When Ga4Te3Se3 [No. 1] is calculated with r2SCAN+rVV10, the volume of the conventional unit cell is 281.3 Å³, the number of formula units Z is 1 and the volume per atom is 28.13 Å³. We ran r2SCAN meta-GGA on CsLi3Ge4 [No. 215] and found that its cell volume V is 263.1 Å³ and its number of formula units Z is 1.